First-principles data

Within MACE-MPA-0 (machine-learned potential), Mn₆Fe₃CoGe₆ (P312, #149) is found to have a cell volume of 211.6 Å³, a number of formula units Z of 1 and a volume per atom of 13.22 Å³.
NiMo (P4/mmm, #123) was studied in DFT-PBEsol, where its cell volume (Z = 1) equals 25.41 Å³.
Ni3Cu2Al5 (P4/mmm) was studied in DFT-r2SCAN, where its cell volume equals 121.7 Å³, its number of formula units Z equals 1 and its volume per atom equals 12.17 Å³.
Within r²SCAN+rVV10, KNaSn₂O₃ (P2₁3, #198) is found to have a cell volume of 513.5 Å³, a number of formula units Z of 4 and a volume per atom of 18.34 Å³.
Within DFT-PBEsol, IrCo₅Ni₄ (P3m1, #156) is found to have a cell volume of 109.6 Å³, a number of atoms in the cell of 10 and a volume per atom of 10.96 Å³.
Sm₂GeSb (Cmcm, #63) was studied in DFT-r2SCAN, where its cell volume (Z = 4) equals 448.5 Å³ and its volume per atom equals 28.03 Å³.
Ba₂ZrSnO₆ (P4/mmm, #123) was studied in SevenNet-0 (machine-learned potential), where its cell volume (10 atoms) equals 150.5 Å³.
Within DFT-HSE06, SrCdSn₂O₆ (R3̄, #148) is found to have a cell volume (hexagonal axes) of 828.0 Å³, a number of formula units Z of 6 and a volume per atom of 13.80 Å³.
Ba₅OS₄ (I4, #79) was studied in rev-vdW-DF2, where its cell volume (20 atoms) equals 606.0 Å³.
Within HISS, CaNi2In2 (P-1) (remark: doubtful: it relaxed to a cell whose proportions differ from the given one's by over 8%) is found to have a cell volume (5 atoms) of 99.99 Å³.
Within HSE06+D3, CdSb₂Po₂Br₄ (P3m1, #156) is found to have a cell volume of 281.3 Å³, a number of atoms in the cell of 9 and a volume per atom of 31.26 Å³.
Within DFT (LDA), BaPtWO₆ (P312, #149) is found to have a cell volume (Z = 1) of 133.5 Å³ and a volume per atom of 14.83 Å³.